First-principles data

DFT (PBEsol) gives In-site Al (AlIn) in Ti4AuInC2 (space group P-6m2, No. 187) (1 out of 4) a density of states N(E) averaged over approximately EF ± 0.4 eV of 0.586 states/eV per atom.
MVS gives Y3GaN (space group Pm-3m) a density of states N(E) averaged over approximately EF ± 0.4 eV of 0.363 states/eV per atom.
HSE06 hybrid DFT predicts that Hf2TiZr6Ag3 (space group Cmmm, No. 65) has a density of states N(E) averaged over approximately EF ± 0.4 eV of 0.684 states/eV per atom.
MS-B86bl gives V3Mn2Co (space group P4/mmm) a density of states N(E) averaged over approximately EF ± 0.4 eV of 0.580 states/eV per atom, a spin polarization P close to the Fermi level of 43.62 % and a maximum spin magnetic moment on a single atom of 1.300 μ_B.